Computed values

formula; space group; theory; undoped conductivity over relaxation time (a, 900 K) [×10¹⁸ per Ω m s]; undoped conductivity over relaxation time (b, 900 K) [×10¹⁸ per Ω m s]; undoped conductivity over relaxation time (c, 900 K) [×10¹⁸ per Ω m s]
ordered Cd0.5Zn0.5O; Pmn21; HSE06+SOC; 0.00098; 0.0011; 0.0010